formula, space group, system, theory, result
monoclinic Cu₂WS₇, P2₁, -, r2SCAN+D4, energy of formation -0.4 eV per atom
triclinic C₁₃H₂₁ClO₄, P1̄, -, r2SCAN+rVV10 shifted to the HSE06 gap, onset of direct absorption at 1 per μm 5.65 eV; theoretical onset above band gap 0.13 eV; onset of direct absorption at 10 per μm 6.37 eV; direct absorption at 589 nm 0.00 per μm; efficiency of an ideal solar cell 0.5 μm thick by direct absorption 0.0 %
tetragonal Sr₂MgGe₂O₇, P4̄2₁m, "Al dopant on a Mg site, in the growth regime where the defect forms most readily", r2SCAN with HSE06 band edges, formation energy with Fermi level in mid gap -1.25 eV
C10H14O5, P-1, -, r²SCAN, r2SCAN gap without the coupling 3.58 eV
cubic AgIn₅O₈, F4̄3m, -, r²SCAN, mean phonon frequency 301 cm-1; Debye temperature of the mean phonon frequency 577 K; widest phonon gap 30 cm-1; zero point energy 55.9 meV/atom; isochoric specific heat at 298 K 0.352 J/(g K)
tetragonal Cu₂CmO₄, I4₁/a, -, r2SCAN+U, theoretical least direct gap 0.72 eV; theoretical band gap with spin-orbit coupling 0.40 eV
YRhH6, R-3m, -, r2SCAN with spin–orbit coupling, valence spin splitting 0.00 meV; valence spin splitting coefficient α 0.00 eV Å; conduction spin splitting 0.00 meV; conduction spin splitting coefficient α 0.00 eV Å
LaVO4, P21/c, holes, HSE06 with spin–orbit coupling, Seebeck coefficient at 900 K (doping 1e+18 per cm³) 806 μV/K; Seebeck coefficient at 900 K (doping 1e+19 per cm³) 607 μV/K; Seebeck coefficient at 900 K (doping 1e+20 per cm³) 409 μV/K; Seebeck coefficient at 900 K (doping 1e+21 per cm³) 214 μV/K
orthorhombic ordered Nb₃In₀.₂₅Al₀.₇₅, Pmmm, -, r²SCAN, reflectance (450 nm) 56 %; reflectance (550 nm) 58 %; reflectance (633 nm) 60 %; reflectance (650 nm) 60 %
NdEuCuS3, Pnma, -, r²SCAN, mean electron mass 1.20 electron masses
cubic Cu₆GeAs, Fm3̄m, -, LDA, net moment 0.0 μB per atom
anti-Ruddlesden–Popper Ca₄As₂O (103) surface, -, "terminated by a half layer of Ca, with As beneath", r²SCAN, surface energy 1.0 J/m²
Wadsley–Roth Nb₉O₂₁(PO₄), I4̄, -, r²SCAN, density 4.48 g/cm³; energy above competing phases -8 meV/atom; cohesive energy 6.64 eV/atom
orthorhombic ScB₂C₂, Pbam, -, r²SCAN, colour CIELAB (L*) 59; colour CIELAB (a*) 8; colour CIELAB (b*) 3; colour CIELAB (C*) 8
orthorhombic InBrCl₂, Fddd, -, r2SCAN+rVV10, density 3.95 g/cm³; energy above competing phases 1 meV/atom; cohesive energy 2.97 eV/atom
Si₃Ge(112) [diamond structure (110)]/mercuric fluoride (110), -, -, r2SCAN+rVV10, work of separation 3.59 J/m²; shortest distance across 1.63 Å
Cu3Sn2Sb, P63/mmc, (10-10) surface, r²SCAN, work function 4.5 eV
triclinic Sc₆As₂P₃S, P1̄, "Zr dopant on a Sc site (next to 1 As, 3 P and 2 S), 1 in every 18 substituted", N12, density of states within about 0.4 eV of the Fermi level 0.259 states/eV per atom
trigonal Mg₅Fe(CO₃)₆, P3̄, -, r²SCAN, shear modulus 65 GPa; Young's modulus 165 GPa
orthorhombic ScHfGaGe₃, Amm2, -, r²SCAN, unscreened plasma energy of free electrons 5.12 eV; least unscreened plasma energy over polarisations 4.10 eV; lowest plasmon 17.15 eV; sunlight absorbed by an opaque piece 40 %; daylight through a 10 nm film 20 %; width of hyperbolic range 0.00 eV
Sr2Mg4Zn3Al, P-4m2, -, r²SCAN, permittivity at 633 nm (ε1) -9.4; permittivity at 633 nm (ε2) 7.6
tetragonal Rh₄Zn₃Sn, P4/mmm, -, r²SCAN, states at the Fermi level 0.30 per eV per atom
orthorhombic BaAg₂SiO₄, I222, -, r²SCAN, electron mass (along a) 0.32 m_e; electron mass (along b) 0.38 m_e; electron mass (along c) 0.46 m_e
"PtCoO₂(0001)/rhombohedral alumina(112̄3), fit 2", -, -, r2SCAN+rVV10, shortest distance across 2.12 Å; interface dipole 1.78 eV
orthorhombic AuAlSe₂, Ibam, "Ba dopant on an Au site, in the growth regime where the defect forms most readily", r2SCAN+rVV10 with HSE06 band edges, formation energy with Fermi level at valence band top (charge +1) 2.26 eV; formation energy with Fermi level at valence band top (charge -1) 4.80 eV
tetragonal Y₃Te₄, I4/mmm, -, r2SCAN+rVV10, width of hyperbolic range 0.13 eV; mean interband ε2 from 800 to 2500 nm 0.41
hexagonal Ni₅Ir, P6̄2m, -, r²SCAN, site moments (Ir) 0.83 μB
Tl2CeSb2Se6, C2/m, -, r2SCAN+rVV10, volume 31 Å³ per atom
Li2CaI4, C2/m, "(010) surface, 11.4 Å film", HSE, mean distance to the nearest neighbour 2.756 Å; distance between the film's outermost nuclei 9.605 Å; shortest distance between two atoms 2.567 Å
hexagonal Y₅Sn₃S, P6₃/mcm, -, r²SCAN, mean interband ε2 from 800 to 2500 nm 21
orthorhombic YPd₂Si, Pnma, -, r²SCAN, plasma energy 2.4 eV; root mean square Fermi speed 0.34 ×10⁶ m/s; states of both spins at Fermi level 0.35 per eV per atom; electron phonon coupling lambda 0.34; transport electron phonon coupling 0.34; phonon energy below which half of the transport coupling lies 13 meV
tetragonal Mn₃Ni₁₂Sn, P4/mmm, -, r²SCAN, states at the Fermi level 0.54 per eV per atom